DFT results

TiYO<sub>3</sub>Br in C2/m
functional: r2SCAN meta-GGA
4d orbital population per Y atom (occupied states): 1.2
occupied Y 4d band center relative to the valence band maximum: -2.41 eV
3d orbital population per Ti atom (occupied states): 1.9
occupied Ti 3d band center relative to the valence band maximum: -3.09 eV
2p orbital population per O atom (occupied states): 4.9
occupied O 2p band center relative to the valence band maximum: -2.20 eV

GaNaGeTe<sub>3</sub> in Cmcm
functional: r²SCAN+rVV10
5s orbital population per Te atom (occupied states): 1.8
mean energy of the filled tellurium 5s states measured from the Fermi level: -11.20 eV
5p orbital population per Te atom (occupied states): 4.4
mean energy of the filled tellurium 5p states measured from the Fermi level: -2.74 eV

C<sub>7</sub>H<sub>3</sub>NO<sub>6</sub>U in P2<sub>1</sub>2<sub>1</sub>2<sub>1</sub>
functional: r²SCAN+rVV10
6d orbital population per U atom (occupied states): 1.7
occupied U 6d band center relative to the valence band maximum: -3.09 eV
5f orbital population per U atom (occupied states): 2.6
occupied U 5f band center relative to the valence band maximum: -1.27 eV
2p orbital population per C atom (occupied states): 2.5
occupied C 2p band center relative to the valence band maximum: -4.70 eV

IrSrGeSi<sub>2</sub> in I4mm
functional: r2SCAN meta-GGA
3p orbital population per Si atom (occupied states): 2.8
mean energy of the filled silicon 3p states measured from the Fermi level: -3.69 eV

KNaMoS4 in P21/m
functional: r²SCAN+rVV10
3p orbital population per K atom (occupied states): 6.0
occupied K 3p band center relative to the valence band maximum: -12.78 eV
4d orbital population per Mo atom (occupied states): 4.9
3p orbital population per S atom (occupied states): 4.6
occupied S 3p band center relative to the valence band maximum: -1.79 eV

Ga<sub>5</sub>CuCa<sub>6</sub> in Cmmm
functional: r2SCAN meta-GGA
3d orbital population per Cu atom (occupied states): 9.9
mean energy of the filled copper 3d states measured from the Fermi level: -2.59 eV
4s orbital population per Ga atom (occupied states): 1.6
mean energy of the filled gallium 4s states measured from the Fermi level: -5.84 eV
4p orbital population per Ga atom (occupied states): 2.8
mean energy of the filled gallium 4p states measured from the Fermi level: -1.45 eV

CsPaSb2 in R-3m
functional: r²SCAN+rVV10
5p orbital population per Cs atom (occupied states): 6.0
occupied Cs 5p band center relative to the valence band maximum: -9.05 eV
6d orbital population per Pa atom (occupied states): 2.9
5f orbital population per Pa atom (occupied states): 1.6
occupied Pa 5f band center relative to the valence band maximum: -0.43 eV
5s orbital population per Sb atom (occupied states): 1.5

SnNi<sub>6</sub>Si in P4/mmm
functional: r2SCAN meta-GGA
3p orbital population per Si atom (occupied states): 3.0
mean energy of the filled silicon 3p states measured from the Fermi level: -5.04 eV